Simulation summary

formula; symmetry; method; remark; result
Na2YAgI5Br; P1; HSE06; -; "cell volume V (Z = 1) 389.8 Å³; volume per atom 38.98 Å³"
rock-salt titanium monocarbide; Fm-3m, cubic; PBEsol; -; "unit cell volume 79.33 Å³; number of formula units Z 4; volume per atom 9.917 Å³"
CsKPO3F; Pnma, orthorhombic; PBEsol; -; "unit cell volume 506.1 Å³; number of formula units Z 4"
ScHf2CN2; P4/nmm; r²SCAN; -; "cell volume 141.8 Å³; number of atoms in the cell 12"
C5H6O2; P21/c, monoclinic; rVV10; doubtful: two programs disagree under rVV10; "volume of the unit cell 892.1 Å³; number of formula units Z 8"
2H-tantalum(IV) sulfide; -; LDA; -; volume of the unit cell (Z = 2) 106.9 Å³
LiAg2Al; Fm-3m, cubic; PET-MAD-S 1.6 (machine-learned potential); -; "unit-cell volume (Z = 4) 249.1 Å³; volume per atom 15.57 Å³"
ScGaCr2O6; R3, rhombohedral; r2SCAN+U; -; conventional cell volume (hexagonal axes, 30 atoms) 305.1 Å³
In2S2Se; R-3m, rhombohedral; HSE06+D3; -; cell volume (hexagonal axes, Z = 3) 353.8 Å³
In3P2As; I-4m2, tetragonal; PET-OMat-S (machine-learned potential); -; "unit cell volume 329.8 Å³; number of atoms in the cell 12"
TaWMo; Amm2; PBEsol; -; "unit cell volume 193.0 Å³; number of formula units Z 4; volume per atom 16.08 Å³"
YOH; R-3m; r²SCAN; -; "cell volume (hexagonal axes) 227.4 Å³; number of formula units Z 6; volume per atom 12.63 Å³"
Cr2O2(CO3); C2/c, monoclinic; r²SCAN; -; "conventional cell volume 299.2 Å³; number of formula units Z 4; volume per atom 9.350 Å³"
W3ReS8; P-6m2, hexagonal; PBE+D3(BJ); -; conventional cell volume (12 atoms) 207.6 Å³
W4SeS7; R3m, rhombohedral; PBE+D3(BJ); -; "cell volume (hexagonal axes) 637.5 Å³; number of formula units Z 3"
Rb2Cu2TiS4; P42/mcm, tetragonal; AM05; -; "cell volume 409.7 Å³; number of atoms in the cell 18"
Sn3SSeTe; I4mm, tetragonal; RPBE; -; "volume of the unit cell 370.3 Å³; number of atoms in the cell 12"
CaGeP2; Pna21, orthorhombic; r2SCAN+rVV10; -; "unit-cell volume 362.6 Å³; number of formula units Z 4"
KNaTa2O6; Fm-3m; HSE06; -; "volume of the conventional unit cell 498.7 Å³; number of atoms in the cell 40"
InSbPAs; Pmm2; PET-OMat-S (machine-learned potential); -; "conventional cell volume 98.85 Å³; number of atoms in the cell 4; volume per atom 24.71 Å³"
CoRh2; P-3m1, trigonal; r²SCAN; -; "unit cell volume (Z = 2) 77.82 Å³; volume per atom 12.97 Å³"
MnCr2O8; P-1, triclinic; r2SCAN+U; -; unit cell volume (Z = 1) 149.2 Å³
RbBe2F5; C2; MS0; -; cell volume (Z = 2) 229.9 Å³
Ba2ScSbS6; Fm-3m, cubic; PET-OMAD-S (machine-learned potential); -; "volume of the conventional unit cell 970.0 Å³; number of formula units Z 4; volume per atom 24.25 Å³"
Pd7Cu2; C2/m, monoclinic; MACE-MPA-0 (machine-learned potential); -; cell volume (Z = 2) 266.2 Å³
Cs2NiPdCl6; Fm-3m, cubic; r2SCAN+U; -; "volume of the unit cell 1002 Å³; number of atoms in the cell 40"
SrCuSi2O6; P4/m, tetragonal; r²SCAN; -; "cell volume (Z = 2) 276.2 Å³; volume per atom 13.81 Å³"
Ag3Zn2; C2/m, monoclinic; PBEsol; -; "unit cell volume 154.8 Å³; number of atoms in the cell 10"
TaZrMo2P4; Pmm2, orthorhombic; HSE06; -; unit-cell volume (Z = 1) 123.6 Å³
Au4Cu; R-3m, rhombohedral; SevenNet-l3i5 (machine-learned potential); -; "cell volume (hexagonal axes) 255.9 Å³; number of atoms in the cell 15"
La6C2BiSb; Fm-3m; r2SCAN+SOC; -; "unit-cell volume 1129 Å³; number of formula units Z 4"
Na3LiTa4O12; R32, rhombohedral; PBEsol; -; "cell volume (hexagonal axes) 695.7 Å³; number of formula units Z 3"